Calculated properties

[DFT-r2SCAN] Mn2RuP2 (P42/nmc): net moment = 5.93 μB/formula unit